{"formula": "ZrCu5", "sg": "F-43m", "xc": "SCAN+rVV10", "unit cell volume (Z = 4) [Å³]": 310.6}
{"formula": "Na3Ho3SnS8", "sg": "R-3m", "xc": "r2SCAN meta-GGA", "volume of the unit cell (hexagonal axes) [Å³]": 1058, "number of atoms in the cell": 45}
{"formula": "CdSbO2F", "sg": "P21/m", "xc": "r2SCAN+D4", "unit cell volume (Z = 2) [Å³]": 153.6, "volume per atom [Å³]": 15.36}
{"formula": "ZrNb3Mo2C3", "sg": "P3m1", "xc": "PET-OMat-S (machine-learned potential)", "cell volume V [Å³]": 126.7, "number of formula units Z": 1}
{"formula": "La2AgHg3", "sg": "P6/mmm", "xc": "r2SCAN meta-GGA", "cell volume V [Å³]": 311.5, "number of atoms in the cell": 12}
{"formula": "Li2BaMg2Si2", "sg": "R-3m", "xc": "SevenNet-0 (machine-learned potential)", "conventional cell volume (hexagonal axes, 21 atoms) [Å³]": 473.4}
{"formula": "RbFeBP2O8(OH)", "sg": "P21/c", "xc": "r2SCAN+U", "unit cell volume (60 atoms) [Å³]": 747.6}
{"formula": "LaZn8Ti7F48", "sg": "R-3", "xc": "r2SCAN0", "unit cell volume (hexagonal axes, Z = 3) [Å³]": 2579}
{"formula": "GaY2N3", "sg": "P3m1", "xc": "DFT (PBEsol)", "unit cell volume [Å³]": 187.8, "number of atoms in the cell": 12}
{"formula": "CuTaO3", "sg": "R-3c", "xc": "r2SCAN meta-GGA", "volume of the unit cell (hexagonal axes, 30 atoms) [Å³]": 330.0, "volume per atom [Å³]": 11.00}
{"formula": "YScTa2O8", "sg": "P2", "xc": "DFT (PBE)", "volume of the conventional unit cell [Å³]": 150.0, "number of atoms in the cell": 12, "volume per atom [Å³]": 12.50}
{"formula": "CsRb3F4", "sg": "Pm-3m", "xc": "DFT (PBEsol)", "conventional cell volume [Å³]": 186.4, "number of formula units Z": 1}
{"formula": "BeZn2CdSeTe3", "sg": "Cm", "xc": "HISS", "unit-cell volume (Z = 2) [Å³]": 429.4}
{"formula": "Mg4CdS5", "sg": "R-3m", "xc": "r2SCAN meta-GGA", "unit cell volume (hexagonal axes) [Å³]": 545.1, "number of formula units Z": 3, "volume per atom [Å³]": 18.17}
{"formula": "Zr2CoSi2", "sg": "C2/m", "xc": "DFT (PBE)", "unit cell volume (20 atoms) [Å³]": 321.2}
{"formula": "Hf2TaIr", "sg": "P4/mmm", "xc": "DFT (PBEsol)", "unit cell volume (4 atoms) [Å³]": 72.47, "volume per atom [Å³]": 18.12}